First-principles data

r²SCAN run on tetragonal LaAgGa2Al in I-4m2, #119 (remark: metallic, and in good metals electrons carry most of the heat) finished: electronic heat conductivity λe at room temperature by the Wiedemann–Franz–Lorenz law = 39 W/(m·K), K/μ = 1.58, longitudinal wave speed cL = 4.79 km s⁻¹, shear-wave speed cs = 2.80 km s⁻¹, Debye velocity = 3.11 km s⁻¹, Debye temperature TD = 338 K, minimum lattice thermal conductivity = 0.77 W/(m·K)
r²SCAN run on CrB-type HfAl (remark: metallic, and in good metals electrons carry most of the heat) finished: electronic heat conductivity λe at room temperature by the Wiedemann–Franz–Lorenz law = 29 W/(m·K), K/μ = 1.53, longitudinal wave speed cL = 5.06 km s⁻¹, shear-wave speed cs = 2.99 km s⁻¹, Debye velocity = 3.32 km s⁻¹, Debye temperature TD = 372 K, minimum lattice thermal conductivity = 0.87 W/(m·K)
r²SCAN run on tetragonal CaCuAuGe2 in I-4m2, #119 (remark: metallic, and in good metals electrons carry most of the heat) finished: electronic heat conductivity λe at room temperature by the Wiedemann–Franz–Lorenz law = 43 W/(m·K), K/μ = 2.87, longitudinal wave speed cL = 4.02 km s⁻¹, shear-wave speed cs = 1.96 km s⁻¹, Debye velocity = 2.20 km s⁻¹, Debye temperature TD = 246 K, minimum lattice thermal conductivity = 0.62 W/(m·K)
r²SCAN run on orthorhombic RhPdGe2 in Pmc21, #26 (remark: metallic, and in good metals electrons carry most of the heat) finished: electronic heat conductivity λe at room temperature by the Wiedemann–Franz–Lorenz law = 16 W/(m·K), K/μ = 2.56, longitudinal wave speed cL = 4.99 km s⁻¹, shear-wave speed cs = 2.53 km s⁻¹, Debye velocity = 2.83 km s⁻¹, Debye temperature TD = 337 K, minimum lattice thermal conductivity = 0.89 W/(m·K)
r²SCAN run on tetragonal TaNi2B2 in I4/mmm, #139 (remark: metallic, and in good metals electrons carry most of the heat) finished: electronic heat conductivity λe at room temperature by the Wiedemann–Franz–Lorenz law = 58 W/(m·K), K/μ = 1.62, longitudinal wave speed cL = 7.00 km s⁻¹, shear-wave speed cs = 4.08 km s⁻¹, Debye velocity = 4.52 km s⁻¹, Debye temperature TD = 634 K, minimum lattice thermal conductivity = 1.9 W/(m·K)
r²SCAN run on BaMg2AuZn in I4mm (remark: metallic, and in good metals electrons carry most of the heat) finished: electronic heat conductivity λe at room temperature by the Wiedemann–Franz–Lorenz law = 29 W/(m·K), K/μ = 2.89, longitudinal wave speed cL = 3.25 km s⁻¹, shear-wave speed cs = 1.58 km s⁻¹, Debye velocity = 1.78 km s⁻¹, Debye temperature TD = 180 K, minimum lattice thermal conductivity = 0.41 W/(m·K)
r²SCAN run on hexagonal Y4TeS3 in P63/mmc, #194 (remark: metallic, and in good metals electrons carry most of the heat) finished: electronic heat conductivity λe at room temperature by the Wiedemann–Franz–Lorenz law = 12 W/(m·K), K/μ = 1.91, longitudinal wave speed cL = 5.36 km s⁻¹, shear-wave speed cs = 2.98 km s⁻¹, Debye velocity = 3.31 km s⁻¹, Debye temperature TD = 347 K, minimum lattice thermal conductivity = 0.78 W/(m·K)
r²SCAN run on hexagonal YAgZn4 in P6/mmm, #191 (remark: metallic, and in good metals electrons carry most of the heat) finished: electronic heat conductivity λe at room temperature by the Wiedemann–Franz–Lorenz law = 37 W/(m·K), K/μ = 2.25, longitudinal wave speed cL = 4.32 km s⁻¹, shear-wave speed cs = 2.28 km s⁻¹, Debye velocity = 2.55 km s⁻¹, Debye temperature TD = 292 K, minimum lattice thermal conductivity = 0.73 W/(m·K)
r²SCAN run on Mg3Pd2Ag3 in P-62m (remark: metallic, and in good metals electrons carry most of the heat) finished: electronic heat conductivity λe at room temperature by the Wiedemann–Franz–Lorenz law = 120 W/(m·K), K/μ = 2.88, longitudinal wave speed cL = 4.12 km s⁻¹, shear-wave speed cs = 2.01 km s⁻¹, Debye velocity = 2.26 km s⁻¹, Debye temperature TD = 260 K, minimum lattice thermal conductivity = 0.68 W/(m·K)
r²SCAN run on cubic LiRhIn2 in Fm-3m, #225 (remark: metallic, and in good metals electrons carry most of the heat) finished: electronic heat conductivity λe at room temperature by the Wiedemann–Franz–Lorenz law = 84 W/(m·K), K/μ = 2.51, longitudinal wave speed cL = 4.36 km s⁻¹, shear-wave speed cs = 2.22 km s⁻¹, Debye velocity = 2.49 km s⁻¹, Debye temperature TD = 289 K, minimum lattice thermal conductivity = 0.74 W/(m·K)
r²SCAN run on hexagonal V4GaC3 in P63/mmc, #194 (remark: metallic, and in good metals electrons carry most of the heat) finished: electronic heat conductivity λe at room temperature by the Wiedemann–Franz–Lorenz law = 22 W/(m·K), K/μ = 1.36, longitudinal wave speed cL = 8.69 km s⁻¹, shear-wave speed cs = 5.30 km s⁻¹, Debye velocity = 5.85 km s⁻¹, Debye temperature TD = 800 K, minimum lattice thermal conductivity = 2.3 W/(m·K)
r²SCAN run on Ti6CN in P-31c (remark: metallic, and in good metals electrons carry most of the heat) finished: electronic heat conductivity λe at room temperature by the Wiedemann–Franz–Lorenz law = 3.0 W/(m·K), K/μ = 3.16, longitudinal wave speed cL = 6.99 km s⁻¹, shear-wave speed cs = 3.30 km s⁻¹, Debye velocity = 3.71 km s⁻¹, Debye temperature TD = 457 K, minimum lattice thermal conductivity = 1.3 W/(m·K)
r²SCAN run on TiNb2Si6 in C222 (remark: metallic, and in good metals electrons carry most of the heat) finished: electronic heat conductivity λe at room temperature by the Wiedemann–Franz–Lorenz law = 45 W/(m·K), K/μ = 1.19, longitudinal wave speed cL = 8.42 km s⁻¹, shear-wave speed cs = 5.30 km s⁻¹, Debye velocity = 5.83 km s⁻¹, Debye temperature TD = 714 K, minimum lattice thermal conductivity = 1.8 W/(m·K)
r²SCAN run on TaV2N in C2/m (remark: metallic, and in good metals electrons carry most of the heat) finished: electronic heat conductivity λe at room temperature by the Wiedemann–Franz–Lorenz law = 31 W/(m·K), K/μ = 2.10, longitudinal wave speed cL = 6.41 km s⁻¹, shear-wave speed cs = 3.46 km s⁻¹, Debye velocity = 3.86 km s⁻¹, Debye temperature TD = 498 K, minimum lattice thermal conductivity = 1.4 W/(m·K)
r²SCAN run on rhombohedral Zr3C2 in R-3m, #166 (remark: metallic, and in good metals electrons carry most of the heat) finished: electronic heat conductivity λe at room temperature by the Wiedemann–Franz–Lorenz law = 33 W/(m·K), K/μ = 2.11, longitudinal wave speed cL = 6.11 km s⁻¹, shear-wave speed cs = 3.29 km s⁻¹, Debye velocity = 3.68 km s⁻¹, Debye temperature TD = 437 K, minimum lattice thermal conductivity = 1.1 W/(m·K)
r²SCAN run on half-Heusler MnPtSb (remark: metallic, and in good metals electrons carry most of the heat) finished: electronic thermal conductivity at room temperature from the Wiedemann–Franz law (PBEsol) = 49 W/(m·K), K/μ = 3.35, longitudinal wave speed cL = 4.01 km s⁻¹, shear-wave speed cs = 1.85 km s⁻¹, Debye velocity = 2.09 km s⁻¹, Debye temperature TD = 229 K, minimum lattice thermal conductivity = 0.58 W/(m·K)
r²SCAN run on orthorhombic Sr2AlSi3 in Imm2, #44 (remark: metallic, and in good metals electrons carry most of the heat) finished: electronic heat conductivity λe at room temperature by the Wiedemann–Franz–Lorenz law = 19 W/(m·K), K/μ = 1.39, longitudinal wave speed cL = 5.65 km s⁻¹, shear-wave speed cs = 3.42 km s⁻¹, Debye velocity = 3.78 km s⁻¹, Debye temperature TD = 393 K, minimum lattice thermal conductivity = 0.85 W/(m·K)
r²SCAN run on tetragonal WPtCu in P4/nmm, #129 (remark: metallic, and in good metals electrons carry most of the heat) finished: electronic heat conductivity λe at room temperature by the Wiedemann–Franz–Lorenz law = 61 W/(m·K), K/μ = 2.50, longitudinal wave speed cL = 4.63 km s⁻¹, shear-wave speed cs = 2.36 km s⁻¹, Debye velocity = 2.65 km s⁻¹, Debye temperature TD = 326 K, minimum lattice thermal conductivity = 0.89 W/(m·K)
r²SCAN run on orthorhombic HfTi2O in Cmmm, #65 (remark: metallic, and in good metals electrons carry most of the heat) finished: electronic heat conductivity λe at room temperature by the Wiedemann–Franz–Lorenz law = 32 W/(m·K), K/μ = 1.50, longitudinal wave speed cL = 6.05 km s⁻¹, shear-wave speed cs = 3.59 km s⁻¹, Debye velocity = 3.98 km s⁻¹, Debye temperature TD = 486 K, minimum lattice thermal conductivity = 1.2 W/(m·K)
r²SCAN run on cubic RuIr7 in Fm-3m, #225 (remark: metallic, and in good metals electrons carry most of the heat) finished: electronic heat conductivity λe at room temperature by the Wiedemann–Franz–Lorenz law = 130 W/(m·K), K/μ = 1.53, longitudinal wave speed cL = 5.73 km s⁻¹, shear-wave speed cs = 3.38 km s⁻¹, Debye velocity = 3.75 km s⁻¹, Debye temperature TD = 462 K, minimum lattice thermal conductivity = 1.2 W/(m·K)
r²SCAN run on orthorhombic TaNiB in Cmcm, #63 (remark: metallic, and in good metals electrons carry most of the heat) finished: electronic heat conductivity λe at room temperature by the Wiedemann–Franz–Lorenz law = 36 W/(m·K), K/μ = 1.66, longitudinal wave speed cL = 6.25 km s⁻¹, shear-wave speed cs = 3.61 km s⁻¹, Debye velocity = 4.01 km s⁻¹, Debye temperature TD = 537 K, minimum lattice thermal conductivity = 1.5 W/(m·K)
r²SCAN run on monoclinic Nb2Se in C2/m, #12, absolute temperature 300 K (remark: metallic, and in good metals electrons carry most of the heat; the lattice part leaves out scattering by electrons, so may be too high) finished: electronic heat conductivity λe at room temperature by the Wiedemann–Franz–Lorenz law = 6.7 W/(m·K), phononic part of the thermal conductivity = 7.0 W/(m·K), phonon thermal conductivity of the isotopically pure crystal = 7.2 W/(m·K), lattice contribution to the thermal conductivity with 100 nm grains = 4.9 W/(m·K), lattice contribution to the thermal diffusivity = 3.4 mm²/s, CV/V = 2.08 MJ/(m³ K), anharmonic phonon linewidth as a percentage of phonon frequency (weighted by heat capacity) = 0.52
r²SCAN run on CaAuZn2Sn in I4mm (remark: metallic, and in good metals electrons carry most of the heat) finished: electronic heat conductivity λe at room temperature by the Wiedemann–Franz–Lorenz law = 37 W/(m·K), K/μ = 4.37, longitudinal wave speed cL = 3.42 km s⁻¹, shear-wave speed cs = 1.43 km s⁻¹, Debye velocity = 1.62 km s⁻¹, Debye temperature TD = 174 K, minimum lattice thermal conductivity = 0.45 W/(m·K)
r²SCAN run on cubic Cu2HfIn in Fm-3m, #225 (remark: metallic, and in good metals electrons carry most of the heat) finished: electronic heat conductivity λe at room temperature by the Wiedemann–Franz–Lorenz law = 58 W/(m·K), K/μ = 2.41, longitudinal wave speed cL = 4.41 km s⁻¹, shear-wave speed cs = 2.28 km s⁻¹, Debye velocity = 2.55 km s⁻¹, Debye temperature TD = 301 K, minimum lattice thermal conductivity = 0.79 W/(m·K)
r²SCAN run on SrPd3Au2 in P6/mmm (remark: metallic, and in good metals electrons carry most of the heat) finished: electronic heat conductivity λe at room temperature by the Wiedemann–Franz–Lorenz law = 45 W/(m·K), K/μ = 2.50, longitudinal wave speed cL = 3.93 km s⁻¹, shear-wave speed cs = 2.01 km s⁻¹, Debye velocity = 2.25 km s⁻¹, Debye temperature TD = 248 K, minimum lattice thermal conductivity = 0.61 W/(m·K)
r²SCAN run on orthorhombic Y2ZrNiCu2Al3 in Amm2, #38 (remark: metallic, and in good metals electrons carry most of the heat) finished: electronic heat conductivity λe at room temperature by the Wiedemann–Franz–Lorenz law = 13 W/(m·K), K/μ = 2.21, longitudinal wave speed cL = 5.43 km s⁻¹, shear-wave speed cs = 2.89 km s⁻¹, Debye velocity = 3.22 km s⁻¹, Debye temperature TD = 367 K, minimum lattice thermal conductivity = 0.91 W/(m·K)
r²SCAN run on orthorhombic TaSn2 in Fddd, #70 (remark: metallic, and in good metals electrons carry most of the heat) finished: electronic thermal conductivity at room temperature from the Wiedemann–Franz law (PBEsol) = 14 W/(m·K), K/μ = 2.11, longitudinal wave speed cL = 4.19 km s⁻¹, shear-wave speed cs = 2.26 km s⁻¹, Debye velocity = 2.52 km s⁻¹, Debye temperature TD = 267 K, minimum lattice thermal conductivity = 0.61 W/(m·K)
Boltzmann equation in r²SCAN run on orthorhombic Y2GaP in Cmcm, #63 (remark: without scattering by electrons; metallic, and in good metals electrons carry most of the heat; the lattice part leaves out scattering by electrons, so may be too high) finished: κe at room temperature (Wiedemann–Franz, r2SCAN) = 19.00 W/(m·K), max/min LTC anisotropy at room temperature (DFT-r2SCAN + BTE) = 2.89, lowest principal lattice thermal conductivity at room temperature from the phonon Boltzmann equation with r2SCAN force constants = 4.44 W/(m·K), directionally averaged lattice contribution to the thermal conductivity at room temperature (DFT, r2SCAN) = 9.4 W/(m·K)
r²SCAN run on tetragonal Co2B in I4/mcm, #140, absolute temperature 300 K (remark: metallic, and in good metals electrons carry most of the heat; the lattice part leaves out scattering by electrons, so may be too high) finished: electronic thermal conductivity at room temperature from the Wiedemann–Franz law (PBEsol) = 49 W/(m·K), a-axis lattice thermal conductivity = 16 W/(m·K), lattice contribution to the b-axis thermal conductivity = 16 W/(m·K), c-axis lattice thermal conductivity = 16 W/(m·K) [measured: thermal conductivity 14 W/(m K)]
r²SCAN run on orthorhombic Hf2O in Pnnm, #58 (remark: metallic, and in good metals electrons carry most of the heat) finished: electronic heat conductivity λe at room temperature by the Wiedemann–Franz–Lorenz law = 28 W/(m·K), K/μ = 1.54, longitudinal wave speed cL = 5.02 km s⁻¹, shear-wave speed cs = 2.96 km s⁻¹, Debye velocity = 3.28 km s⁻¹, Debye temperature TD = 394 K, minimum lattice thermal conductivity = 0.99 W/(m·K)
r²SCAN run on orthorhombic ScGa2 in Imma, #74 (remark: metallic, and in good metals electrons carry most of the heat) finished: electronic heat conductivity λe at room temperature by the Wiedemann–Franz–Lorenz law = 28 W/(m·K), K/μ = 1.62, longitudinal wave speed cL = 5.32 km s⁻¹, shear-wave speed cs = 3.09 km s⁻¹, Debye velocity = 3.43 km s⁻¹, Debye temperature TD = 392 K, minimum lattice thermal conductivity = 0.94 W/(m·K)
r²SCAN run on TiTaSi in P-62m (remark: metallic, and in good metals electrons carry most of the heat) finished: electronic heat conductivity λe at room temperature by the Wiedemann–Franz–Lorenz law = 7.8 W/(m·K), K/μ = 1.82, longitudinal wave speed cL = 6.02 km s⁻¹, shear-wave speed cs = 3.39 km s⁻¹, Debye velocity = 3.77 km s⁻¹, Debye temperature TD = 448 K, minimum lattice thermal conductivity = 1.1 W/(m·K)